Computed values

## Pb3SnTe4 in C2/m, -1% biaxial strain in the (001) plane
CHGNet 0.3.0 (machine-learned potential) results
volume: 34.7 Å³/atom

## (1 0 0) monoclinic InAu₆Sc₂ surface in C2/m, 8.7 Å film
mBEEF results
remark: doubtful: it includes the strain energy of another functional's geometry
surface energy: 1.17 J/m2

## orthorhombic Zn₂Ag₁₀La in Fmmm
r2SCAN meta-GGA results
elastic constant (C11): 142 GPa
elastic constant (C12): 69.1 GPa
elastic constant (C13): 64.6 GPa
elastic constant (C22): 121 GPa
elastic constant (C23): 88.8 GPa
elastic constant (C33): 125 GPa

## AgScS2 in P3m1
HSE06 hybrid DFT results
formation energy: -1.43 eV/atom

## Zn5Se4S in R3m, (01-120) surface, ending in Zn5Se4S over Zn5Se4S, from the bulk band edges
r2SCAN meta-GGA results
surface ionization energy: 5.93 eV

## CsKRhF6 in P3m1
OFR2 results
largest spin moment on one atom: 0.696 μB

## triclinic C₁₈H₁₈Eu₂N₂O₂₂ in P1̄
r²SCAN+rVV10 results
field gradient Vzz (N): -2.30 ×10²¹ V/m²
field gradient's asymmetry (N): 0.91
quadrupole coupling size (N): 1.14 MHz
highest NQR line (N): 1.11 MHz

## orthorhombic ordered K₂.₅Na₀.₅OCl in Amm2
r²SCAN+rVV10 results
hole mass (along a): 1.0 m_e
hole mass (along c): 3.1 m_e

## orthorhombic iron disilicide, substitutional N impurity at the Si site, site 16g at 0.13 0.23 0.45
r²SCAN with HSE06 band edges results
transition level above valence band (+1/0): 0.37 eV
transition level below conduction band (+1/0): 1.23 eV
transition level above valence band (0/-1): 0.68 eV
transition level below conduction band (0/-1): 0.92 eV

## orthorhombic V₂NbC in Cmcm
r2SCAN meta-GGA results
permittivity at 633 nm (ε1): 6.5
permittivity at 633 nm (ε2): 25

## tetragonal AgCu₃Sc₂ in P4mm
r2SCAN meta-GGA results
absorption of a small sphere in water (400 to 700 nm): 16 μm²/μm³
absorption of a small sphere in water (700 to 1350 nm): 7.6 μm²/μm³

## hexagonal ZrNbCGe in P6̄m2
HSE12s results
calculated band gap: 0.00 eV